1. cubic Y₂CuAl [No. 225]: r2SCAN E above hull 60 meV atom⁻¹, crystal binding energy relative to isolated atoms 4.24 eV atom⁻¹, DOS at EF 0.64 per eV per atom, bare Sommerfeld coefficient 6.08 mJ/(mol K²), density 4.91 g/cm3